First-principles data

1. ScSiSe3 (R-3, rhombohedral), bromine substitutional on selenium: r2SCAN+rVV10 with HSE06 band edges (+1/0) defect level above the top of the valence band 1.92 eV, (+1/0) defect level below the bottom of the conduction band 0.11 eV
2. CuAg2AsO4 (I-4, tetragonal): HSE06 hybrid DFT calculated Eg 0.2 eV